With r2SCAN+rVV10, we obtain for Ta2V3Ru in P63/mmc, #194 a weighted surface energy γ̄ (Wulff shape) of 3.40 J m⁻², a percentage area of the main crystallographic form in the equilibrium habit of 23 %, a flatness of the equilibrium crystal shape of 1, a crystal elongation from the Wulff construction of 1.04, a sphericity (Wulff construction) of 0.98 and a formation energy at a particle size of 5 nm of 0.092 eV/atom. With r2SCAN, we obtain for CuTaW3S8 in P63/mmc (face: (0 0 1)) a weighted surface energy γ̄ (Wulff shape) of 0.46 J m⁻², a percentage area of the main crystallographic form in the equilibrium habit of 64 %, a flatness of the equilibrium crystal shape of 5.45, a crystal elongation from the Wulff construction of 1, a sphericity (Wulff construction) of 0.60 and a formation energy at a particle size of 5 nm of -0.779 eV/atom. Calculations on Sc3Bi2Te in P-62m with r2SCAN+rVV10 yield a weighted surface energy γ̄ (Wulff shape) of 1.00 J m⁻², a percentage area of the main crystallographic form in the equilibrium habit of 50 %, a flatness of the equilibrium crystal shape of 1, a crystal elongation from the Wulff construction of 1.06, a sphericity (Wulff construction) of 0.95 and a formation energy at a particle size of 5 nm of -0.837 eV/atom. With r2SCAN, we obtain for Mg7In5 in P4/mmm, #123 a weighted surface energy γ̄ (Wulff shape) of 0.53 J m⁻², a flatness of the equilibrium crystal shape of 1, a crystal elongation from the Wulff construction of 1.02 and a formation energy at a particle size of 5 nm of -0.020 eV/atom.